Calculated properties

crystal; space group; system; theory; remark; calculated energy band gap [eV]
triclinic RbPu4O12 (rubidium plutonium oxide); P-1, no. 2; -; r²SCAN+U; -; 1.19
orthorhombic Bi2SbS4; Imma, no. 74; uniaxially strained by +1% along [100]; HSE; -; 0.00
tetragonal BaMgZrSe4 (barium magnesium zirconium selenide); P4/nbm, no. 125; +2.4% (001) biaxial strain, out-of-plane dimension fixed; HSE; -; 3.40
rhombohedral Ba4YCuW2O12; R-3m, no. 166; -; HSE; -; 2.31
orthorhombic RbAu2PSe4; I222, no. 23; (001) plane strained biaxially by +1.5%; DD-r²SCANH+SOC; -; 2.70
tetragonal Ag2ZnSnS4 (silver zinc tin sulfide); I-42m, no. 121; (110) plane strained biaxially by -1%; vdW-DF3-opt1; doubtful: the gap is so narrow that the bands may be crossed or inverted; 0.07
KF4; P4/mbm; -; r²SCAN; -; 2.21
urea phase IV (CH4N2O); -; under 1 GPa pressure; HISS; -; 7.94
Ba2LaRuO6; R-3; -2% uniaxial strain along [11-20]; HSE; not the ground state; 2.21
tetragonal ScCo4Sn2Ge4 (scandium cobalt tin germanide); I-42m, no. 121; -; HSE; -; 0.00
imiterite (Ag2HgS2); P21/c; -; HSE; -; 1.40
B4N3Sb; Amm2; -; HSE03; -; 0.00
monoclinic CdZn3W4O16 (cadmium zinc tungsten oxide); P2, no. 3; -; PBE0-1/3+SOC; -; 5.89
Sr3ZnCuO5; Imm2; -; HSE; -; 0.00
orthorhombic ordered Sn0.125Si0.875; Pmm2, no. 25; lattice fixed to that of GeSi7; r²SCAN; -; 0.34
Ga4N2PAs; P3m1; P3m1 order with 10% unlike pairs; r²SCAN; -; 0.00